Calculated properties

BaPtSb (P-6m2)
functional: r2SCAN
conventional cell volume (Z = 1): 89.58 Å³